First-principles data

MACE-MPA-0 (machine-learned potential) gives TaMoN₂ in Imm2, no. 44 a bulk elastic modulus of 393 GPa.